compound	symmetry	case	method	result
La3Rh4In4	Immm	-	r2SCAN meta-GGA	width of the photon-energy range with hyperbolic dispersion 0.00 eV; ⟨ε2^inter⟩ (800–2500 nm) 40
LaSb3Te6	No. 11	substitutional F impurity at the Te site (F_{Te}), Wyckoff 2e, x = 0.6, y = 0.25, z = 0.92	r2SCAN+rVV10 with HSE06 band edges	number of unpaired electrons (q = +1) 0.00; number of unpaired electrons (q = 0) 1; number of unpaired electrons (q = -1) 0.00
FeCo4Ga	No. 156	-	r2SCAN meta-GGA	shear modulus G 96 GPa; Young's modulus E 246 GPa
C14H10Cl2N2O	No. 2	-	r2SCAN+rVV10	⟨V_Bader⟩(C) 10.0 Å3; ⟨V_Bader⟩(H) 5.9 Å3; ⟨V_Bader⟩(O) 18.2 Å3; ⟨V_Bader⟩(N) 16.4 Å3; ⟨V_Bader⟩(Cl) 30.4 Å3